Task: estimate the r2SCAN+rVV10 result for PbLa₃I₃ in I4₁32.
Answer: colour CIELAB (L*) 58, colour CIELAB (a*) -3, colour CIELAB (b*) 3 and colour CIELAB (C*) 5

Task: estimate the r2SCAN meta-GGA result for LaRh2Pt in R-3m.
Answer: colour CIELAB (L*) 82, colour CIELAB (a*) 1, colour CIELAB (b*) 3 and colour CIELAB (C*) 3

Q: What does r2SCAN+rVV10 give for PdBiSb in P4/nmm?
A: The colour CIELAB (L*) is 86, the colour CIELAB (a*) is -3, the colour CIELAB (b*) is -1 and the colour CIELAB (C*) is 4.

Task: estimate the r2SCAN meta-GGA result for SrMgSn₂ in P4/mmm.
Answer: colour CIELAB (L*) 86, colour CIELAB (a*) 1, colour CIELAB (b*) 3 and colour CIELAB (C*) 4